crystal	symmetry	case	functional	remark	top zone-centre optical mode [1/cm]
Li3B3As2O9	P2_1/c	-	r2SCANh	without LO-TO splitting	1584
Rb2TaSCl5	I4mm	-	PET-OMAD-S (machine-learned potential)	without LO-TO splitting	457
Cd2As3I	C2/c	-	r2SCAN+rVV10	without LO-TO splitting	265
Rb2P3	Fmmm	-	r2SCAN+rVV10	without LO-TO splitting	521
TeSeO6	R-3	-1.2% uniaxial strain along [0001]	r2SCAN	without LO-TO splitting	803
In4NAsSb2	P3m1	-	PET-OMat-S (machine-learned potential)	without LO-TO splitting	459
SrPbCu2P2	P-3m1	-	PET-OMat-S (machine-learned potential)	without LO-TO splitting	272
Cd2SrWO6	C2/m	-	Hartree-Fock	without LO-TO splitting	902
scandium arsenate (ScAsO4)	P2/c	-	SevenNet-l3i5+D3(BJ) (machine-learned potential)	without LO-TO splitting	776
ZrV3C4	Pmm2	-	PBEsol	without LO-TO splitting	717
Hf2AlC MAX phase	-	-	SevenNet-0 (machine-learned potential)	without LO-TO splitting	542
Cr6O	P-31m	-	PET-OMat-S (machine-learned potential)	without LO-TO splitting	245
bismuth copper oxysulfide (BiCuOS)	P4/nmm	-	r2SCAN	without LO-TO splitting	444
HHgCl3	P-1	P = 3 GPa	rVV10	without LO-TO splitting	2390
SnGeSe4	C2/m	(100) biaxial strain, ε = +0.75%	r2SCAN+D3(BJ)	without LO-TO splitting	269
InGaS2	R3m	-	HSE06+D3(BJ)	without LO-TO splitting	350
Cs2K2ZnP2	R-3m	-	r2SCAN	without LO-TO splitting	414
MoNb2TaC4	Pmmm	-	PBEsol	without LO-TO splitting	665
MnGaGe	P4/nmm	sheared by +0.75% between the [110] and [001] axes	r2SCAN	without LO-TO splitting	256
magnesium hexafluorosilicate (MgSiF6)	R-3	-	AM05	without LO-TO splitting	736
Heusler MnPd2In	-	(001) biaxial strain, ε = +1.5%	MACE-MPA-0 (machine-learned potential)	without LO-TO splitting	162
BaYAgS3	C2/m	-	r2SCAN+rVV10	without LO-TO splitting	295
Ni2In	Fd-3m	-	MACE-MPA-0 (machine-learned potential)	without LO-TO splitting	282
BaLa2Cd	P4mm	-	PET-MAD-S 1.6 (machine-learned potential)	without LO-TO splitting	103
CsNaPdH2	I4mm	(001) biaxial strain, ε = +0.75%	PBEsol	without LO-TO splitting	1768
Ni13Co2	C2/m	-	PET-OMat-S (machine-learned potential)	without LO-TO splitting	281
Rb2SeF4Br2	I4/mmm	-	PBEsol	without LO-TO splitting	483
CaAlB3O7	Pc	-	r2SCAN	without LO-TO splitting	1198
ScNi	Pm-3m	-	PBEsol	without LO-TO splitting	201
Ca3Mg5Si8O24	P1	-	HSE06	without LO-TO splitting	1137
Zn2Co3O8	P6_3mc	-	r2SCAN+U	without LO-TO splitting	746
copper selenophosphate (Cu3PSe4)	P-43m	(001) biaxial strain, ε_∥ = +1%, ε_⊥ = 0	SevenNet-l3i5 (machine-learned potential)	without LO-TO splitting	265